DFT results

| Compound | Symmetry | System | Method | Result |
|---|---|---|---|---|
| hafnium cobalt nickel silicide HfCoNiSi3 | No. 160 | biaxially strained by +0.5% in the (0001) plane | HSE | calculated band gap Eg 0.0 eV |
| strontium yttrium silver selenide Sr2YAgSe4 | No. 10 | - | r2SCAN+rVV10 | average volume per atom 27 A^3/atom |